{"compound": "Ac3Pt4Ge4 (actinium platinum germanide)", "space_group": "C2/m", "method": "PBEsol", "unit cell volume [Å³]": 486.6, "number of formula units Z": 2, "volume per atom [Å³]": 22.12}
{"compound": "Ba-Zn-In compound Ba2Zn7In", "space_group": "P-4m2", "method": "PET-OMat-S (machine-learned potential)", "remark": "doubtful: it relaxed to a cell whose proportions differ from the given one's by over 8%", "unit cell volume [Å³]": 236.9, "number of atoms in the cell": 10, "volume per atom [Å³]": 23.69}